Calculated properties

Formula; Symmetry; Theory; Remark; Total magnetic moment per formula unit [μ_B]
Li2ReI6; P-31m; hybrid DFT (HSE06); not the ground state; 3.00
MoHfN; P-62m, hexagonal; DFT (r2SCAN); -; 0.00
PuLaO2Te; I4mm, tetragonal; DFT (r2SCAN); -; 5.0
GaTaTe4; Cmc21; HSE06+D3; -; 0.00
AgBaO2; P4/mmm, tetragonal; DFT (r2SCAN); the magnetic order is undecided; 0.13
GaNaS2; C2/c, monoclinic; DFT (r2SCAN); -; 0.00
DyNbRh6; Fm-3m; DFT (r2SCAN); 4f moments left out; 0.00
Ca2CdAs2; Cmc21; DFT (r2SCAN); -; 0.00
Co2Ti; I41/amd, tetragonal; DFT (PBEsol); -; 0.1
InMnYO5; Cm, monoclinic; r²SCAN+U; the magnetic order is undecided; 3.00
BS; P42/m; r²SCAN+rVV10; -; 0.00
Rb4SeS3; P31m, trigonal; r²SCAN+rVV10; -; 0.00
Al4Cu; I4/mmm, tetragonal; DFT (PBEsol); -; 0.00
RuCoLaCaO6; P21, monoclinic; r²SCAN+U; -; 0.00
Sc5O2; C2/m, monoclinic; r²SCAN+rVV10; -; 0.00
Pt5Fe; P4/mmm, tetragonal; TM; -; 3.61